DFT results

1. LaAu4In (F-43m): r2SCAN ε<sub>2</sub> at 3 eV excluding the intraband (Drude) term 12, ε<sub>2</sub> at 5 eV excluding the intraband (Drude) term 5.3
2. intermetallic La<sub>2</sub>PtZn<sub>3</sub>Ga<sub>4</sub> (P-4m2): r2SCAN ε<sub>2</sub> at 0.5 eV excluding the intraband (Drude) term 72, ε<sub>2</sub> at 0.75 eV excluding the intraband (Drude) term 39, ε<sub>2</sub> at 1 eV excluding the intraband (Drude) term 29, ε<sub>2</sub> at 1.25 eV excluding the intraband (Drude) term 21, ε<sub>2</sub> at 1.5 eV excluding the intraband (Drude) term 27, ε<sub>2</sub> at 2 eV excluding the intraband (Drude) term 21
3. Ti<sub>2</sub>CSe (R3m): r2SCAN ε<sub>2</sub> at 3 eV excluding the intraband (Drude) term 14, ε<sub>2</sub> at 5 eV excluding the intraband (Drude) term 11
4. CaPdGa2Ge (Imm2): r2SCAN ε<sub>2</sub> at 0.5 eV excluding the intraband (Drude) term 15, ε<sub>2</sub> at 0.75 eV excluding the intraband (Drude) term 19, ε<sub>2</sub> at 1 eV excluding the intraband (Drude) term 20, ε<sub>2</sub> at 1.25 eV excluding the intraband (Drude) term 21, ε<sub>2</sub> at 1.5 eV excluding the intraband (Drude) term 17, ε<sub>2</sub> at 2 eV excluding the intraband (Drude) term 18